First-principles data

formula  space group  system  theory  heat of solution of Cu [eV]  heat of solution of Cu at saturation [eV]  change of volume by one atom of Cu [Å³]  excess of the heat at saturation over that from the element [eV]
CrFeCo4Si2  #123  dilute-limit Cu incorporation  r2SCAN  0.57  0.57  -2.0  0.00